Computed values

| Crystal | Symmetry | Theory | Result |
|---|---|---|---|
| B2 C6 F8 O6 Ru1 | I4/m, No. 87 | r2SCAN+rVV10 | B quadrupolar coupling magnitude 0.0086 MHz; highest-frequency B NQR line 0.0043 MHz; Vzz(F) 14.3 ×10²¹ V/m²; F-site field-gradient asymmetry parameter 0.03 |
| Ag4 Br1 Cl1 F2 | Pmmn, No. 59 | r2SCAN | Cl quadrupolar coupling magnitude 16.4 MHz; highest-frequency Cl NQR line 8.81 MHz; Vzz(F) 6.94 ×10²¹ V/m²; F-site field-gradient asymmetry parameter 0.07 |
| Ga1 Ni1 S2 | R3m, No. 160 | r2SCAN | Ga quadrupolar coupling magnitude 25.2 MHz; highest-frequency Ga NQR line 12.6 MHz |
| Ca1 Cu1 La1 Te3 | Cmcm, No. 63 | r2SCAN+rVV10 | La quadrupolar coupling magnitude 6.49 MHz; highest-frequency La NQR line 1.30 MHz; Vzz(Cu) -0.78 ×10²¹ V/m²; Cu-site field-gradient asymmetry parameter 0.49; Cu quadrupolar coupling magnitude 4.12 MHz; highest-frequency Cu NQR line 2.14 MHz |
| Ag3 Ga4 In1 Sr2 | P-4m2, No. 115 | r2SCAN | In quadrupolar coupling magnitude 92.1 MHz; highest-frequency In NQR line 15.3 MHz |
| SrNi2(AsO4)2·2H2O | C2/m | r2SCAN+U | Ni quadrupolar coupling magnitude 9.26 MHz; highest-frequency Ni NQR line 4.98 MHz; Vzz(As) 3.44 ×10²¹ V/m²; As-site field-gradient asymmetry parameter 0.78; As quadrupolar coupling magnitude 25.8 MHz; highest-frequency As NQR line 14.2 MHz |
| Ga1 V1 Zr1 | Pnma, No. 62 | r2SCAN | V quadrupolar coupling magnitude 2.79 MHz; highest-frequency V NQR line 0.594 MHz; Vzz(Ga) 4.40 ×10²¹ V/m²; Ga-site field-gradient asymmetry parameter 0.26; Ga quadrupolar coupling magnitude 18.2 MHz; highest-frequency Ga NQR line 9.19 MHz |
| Ca2 Ga3 Pd2 | C2/m, No. 12 | r2SCAN | Pd quadrupolar coupling magnitude 144 MHz; highest-frequency Pd NQR line 40.7 MHz |
| Ca2 Ge1 Pd2 | Fdd2, No. 43 | r2SCAN | Ge quadrupolar coupling magnitude 14.5 MHz; highest-frequency Ge NQR line 2.31 MHz |
| Al2 H2 V5 | C2/m, No. 12 | r2SCAN | H quadrupolar coupling magnitude 0.033 MHz; highest-frequency H NQR line 0.029 MHz |
| Y2Ta2GeSi | P4mm | r2SCAN | Ge quadrupolar coupling magnitude 0.806 MHz; highest-frequency Ge NQR line 0.134 MHz; Vzz(Si) -0.17 ×10²¹ V/m²; Si-site field-gradient asymmetry parameter 0.00 |
| N1 P1 Th1 Zn1 | R-3m, No. 166 | r2SCAN | N quadrupolar coupling magnitude 0.163 MHz; highest-frequency N NQR line 0.122 MHz |
| Ba1 Ni1 O8 Ru2 | C2/m, No. 12 | r2SCAN+U | Ni quadrupolar coupling magnitude 8.82 MHz; highest-frequency Ni NQR line 4.41 MHz; Vzz(Ru) 4.13 ×10²¹ V/m²; Ru-site field-gradient asymmetry parameter 0.03; Ru quadrupolar coupling magnitude 45.9 MHz; highest-frequency Ru NQR line 13.8 MHz |
| LaCuSi | P63/mmc | r2SCAN | Cu quadrupolar coupling magnitude 50.1 MHz; highest-frequency Cu NQR line 25.0 MHz; Vzz(Si) -0.87 ×10²¹ V/m²; Si-site field-gradient asymmetry parameter 0.00 |
| Al1 La1 Sn2 | P4/mmm, No. 123 | r2SCAN | Al quadrupolar coupling magnitude 6.86 MHz; highest-frequency Al NQR line 2.06 MHz; Vzz(Sn) 16.7 ×10²¹ V/m²; Sn-site field-gradient asymmetry parameter 0.57 |
| In1 Mn1 Na2 Se4 | P2/m, No. 10 | r2SCAN | In quadrupolar coupling magnitude 31.1 MHz; highest-frequency In NQR line 5.17 MHz |